DFT results

When KH2SCl [Pmma] is calculated with r2SCAN+rVV10, the CB effective mass m_n* within the layers is 0.50 m0, the density-of-states mass of conduction electrons is 0.48 m0, the effective density of states at the conduction band edge at 300 K is 8.4e+18 cm^-3, the energy difference between the first and second conduction bands is 1.08 eV, the hole effective mass is 2.5 m0 and the hole mass m_h along the layers is 1.9 m0.
When Bi2AlTe2BrCl4 [C2/c] is calculated with r2SCAN+rVV10, the CB effective mass m_n* within the layers is 0.16 m0, the density-of-states mass of conduction electrons is 0.75 m0, the effective density of states at the conduction band edge at 300 K is 1.6e+19 cm^-3, the energy difference between the first and second conduction bands is 0.46 eV, the hole effective mass is 0.97 m0 and the hole mass m_h along the layers is 0.65 m0.
We ran r2SCAN+rVV10 on La2NI2F [Ibam] and found that its CB effective mass m_n* within the layers is 0.54 m0, its density-of-states mass of conduction electrons is 0.95 m0, its effective density of states at the conduction band edge at 300 K is 2.3e+19 cm^-3, its energy difference between the first and second conduction bands is 0.56 eV, its hole effective mass is 1.6 m0 and its hole mass m_h along the layers is 1.6 m0.
When monoclinic C₆H₆AgN₃O₄ [P2₁/c, no. 14] is calculated with r2SCAN+rVV10, the CB effective mass m_n* within the layers is 3.0 m0, the density-of-states mass of conduction electrons is 2.6 m0, the effective density of states at the conduction band edge at 300 K is 1e+20 cm^-3, the energy difference between the first and second conduction bands is 0.00 eV, the hole effective mass is 5.2 m0 and the hole mass m_h along the layers is 3.5 m0.